First-principles data

crystal & space group & theory & result \\
\hline
CsMg6Ti11Cd3ZnB30 & P31m & r²SCAN & volume of the conventional unit cell 627.6 Å³; number of atoms in the cell 52 \\
ScRu2Sb & Fm-3m & r2SCAN+rVV10 & unit cell volume (Z = 4) 253.1 Å³ \\
B2NAs & C2/m & GFN1-xTB (tight binding) & volume of the unit cell 163.0 Å³; number of atoms in the cell 16; volume per atom 10.19 Å³ \\
FeIn3 & P42/mnm & PET-OMat-S (machine-learned potential) & volume of the unit cell (16 atoms) 339.8 Å³ \\
SnGe3S8 & P1 & PET-MAD-S 1.6 (machine-learned potential) & cell volume V 316.0 Å³; number of atoms in the cell 12 \\
Ta2VB6 & R-3m & GGA-PBE & unit cell volume (hexagonal axes) 238.7 Å³; number of atoms in the cell 27 \\
ClF & I4mm & r2SCAN+rVV10 & cell volume V 92.24 Å³; number of formula units Z 2; volume per atom 23.06 Å³ \\
HfSi5C4Ge2 & Pmm2 & GFN1-xTB (tight binding) & cell volume 181.1 Å³; number of formula units Z 1; volume per atom 15.09 Å³ \\
Ta2Mo2GeSi7 & P4mm & PET-MAD-S 1.6 (machine-learned potential) & unit cell volume 167.4 Å³; number of formula units Z 1; volume per atom 13.95 Å³ \\
Ni & Im-3m & revPBE & cell volume V 22.40 Å³; number of atoms in the cell 2 \\
Ag2HgSiO4 & Pc & SevenNet-l3i5 (machine-learned potential) & cell volume V (16 atoms) 240.8 Å³ \\
HfAuAl & P-6m2 & PET-MAD-S 1.6 (machine-learned potential) & unit cell volume 53.73 Å³; number of formula units Z 1; volume per atom 17.91 Å³ \\
Ca2Rh2Ag & Immm & PET-OMAD-S (machine-learned potential) & unit-cell volume (10 atoms) 205.1 Å³ \\
Ca3SiO & Imma & PET-OMat-S (machine-learned potential) & unit-cell volume (Z = 4) 422.4 Å³ \\
Pb2ZrSnSe6 & Cm & rSCAN & conventional cell volume (20 atoms) 681.4 Å³ \\
Bi2Hg3S2Cl8 & C2/m & GGA-PBEsol & cell volume (Z = 2) 792.3 Å³ \\